formula; space group; system; theory; result
Sr₂Pd₅Au₅; Pmmm; -; PBEsol; density of states within about 0.4 eV of the Fermi energy 0.482 states/eV per atom
Mg₃ZnZr₄Rh₄; I4mm; -; r2SCAN; "density of states within about 0.4 eV of the Fermi energy 0.588 states/eV per atom; maximum zone-centre phonon frequency ω_max of the modelled cell 317.9 cm-1; ΔH_mix relative to MgZrRh (P4/nmm) and ZnZrRh (P4/nmm) 1.252 meV per atom"
ZrAuGe; P6̄m2; -; rev-vdW-DF2; density of states within about 0.4 eV of the Fermi energy 0.486 states/eV per atom
V2NbMoS8; Imm2; Hf substituting for V, 1 in 4; r2SCAN+D3(BJ); "density of states within about 0.4 eV of the Fermi energy 0.420 states/eV per atom; degree of spin polarisation around E_F 30.17 %; total spin moment per cell 3.12 μ_B; max. atomic spin moment m_s 1.099 μ_B"